First-principles data

formula, space group, theory, result
ordered Ge0.8Si0.2, C2/m, DFT-PBE, conventional cell volume 463.3 Å³; number of atoms in the cell 20
Pd2BeSi, P2_1, DFT-r2SCAN, conventional cell volume (8 atoms) 101.2 Å³
TiNbWAl9, Fmm2, DFT-HSE06, conventional cell volume 735.1 Å³; number of atoms in the cell 48
TaAu3, Pmmn, SevenNet-0 (machine-learned potential), conventional cell volume 141.8 Å³; number of formula units Z 2
MgCu2SiSe4, I-42m, r2SCAN+SOC, conventional cell volume 350.9 Å³; number of atoms in the cell 16; volume per atom 21.93 Å³
Tl2SrSnS4, P2_12_12, r2SCAN+rVV10, conventional cell volume 436.6 Å³; number of atoms in the cell 16; volume per atom 27.29 Å³
YTa3N6, Ia-3, DFT-PBEsol, conventional cell volume (Z = 8) 979.2 Å³
ordered Cd0.5Mg0.5Te, P-4m2, PET-OMAD-S (machine-learned potential), conventional cell volume 135.1 Å³; number of atoms in the cell 4; volume per atom 33.78 Å³
Ti3Pt3GeSi2, Imm2, PET-OMat-S (machine-learned potential), conventional cell volume (18 atoms) 312.1 Å³
ordered Hg0.5Mg0.5Se, Cmc2_1, DFT-PBEsol, conventional cell volume 427.6 Å³; number of atoms in the cell 16
Ba2STe, P4/mmm, MS2, conventional cell volume 153.7 Å³; number of atoms in the cell 4
BaZrTe6, Amm2, PBE+D3(BJ), conventional cell volume (Z = 2) 483.1 Å³
CaC2-type strontium carbide, -, PET-OMat-S (machine-learned potential), conventional cell volume 115.5 Å³; number of formula units Z 2
GdCr2Ge2, I4/mmm, PET-OMat-S (machine-learned potential), conventional cell volume (Z = 2) 170.5 Å³; volume per atom 17.05 Å³
L12 Pt3In, Pm-3m, CHGNet 0.3.0 (machine-learned potential), conventional cell volume 66.47 Å³; number of atoms in the cell 4; volume per atom 16.62 Å³
RbHI2, C2/c, rVV10, conventional cell volume 641.1 Å³; number of formula units Z 4; volume per atom 40.07 Å³
BeGa2O4, P2_1/m, DFT-PBE, conventional cell volume 162.9 Å³; number of atoms in the cell 14
RuTaO5, Cc, DFT-r2SCAN, conventional cell volume (28 atoms) 318.1 Å³; volume per atom 11.36 Å³
BaIrRhO6, P-31m, DFT-r2SCAN, conventional cell volume 269.5 Å³; number of formula units Z 2; volume per atom 14.97 Å³
LiY2B6, P6/mmm, DFT-r2SCAN, conventional cell volume 101.2 Å³; number of atoms in the cell 9
RhCo4Ni, P3m1, MACE-MPA-0 (machine-learned potential), conventional cell volume (6 atoms) 70.21 Å³; volume per atom 11.70 Å³
CsMn6Ni4As2, I4/mmm, DFT-r2SCAN, conventional cell volume 454.0 Å³; number of atoms in the cell 26
Zr3MoN6, Cmc2_1, DFT-r2SCAN, conventional cell volume 497.2 Å³; number of atoms in the cell 40; volume per atom 12.43 Å³
VSe5, P-1, r2SCAN+rVV10, conventional cell volume (Z = 4) 658.3 Å³
CuCrO2 (cuprous chromite), Cmcm, optPBE-vdW, conventional cell volume 178.2 Å³; number of atoms in the cell 16; volume per atom 11.13 Å³
Al5N2P3, R3m, DFT-r2SCAN, "conventional cell volume (hexagonal axes, Z = 3) 484.2 Å³"
CrB-type VB, Cmcm, PET-OMAD-S (machine-learned potential), conventional cell volume 70.88 Å³; number of atoms in the cell 8
honeycomb lithium iridate, -, vdW-DF2, conventional cell volume (24 atoms) 234.0 Å³
Cr2Mo3O12, C2/c, DFT-r2SCAN, conventional cell volume (Z = 4) 1127 Å³
NbSi6C7, R3m, CHGNet 0.3.0 (machine-learned potential), conventional cell volume (hexagonal axes) 461.3 Å³; number of formula units Z 3
Na7BiMg2HgTeO12, P2, DFT-r2SCAN, conventional cell volume (24 atoms) 289.0 Å³
La4NiBi2, I4/mmm, r2SCAN+rVV10, conventional cell volume 455.8 Å³; number of atoms in the cell 14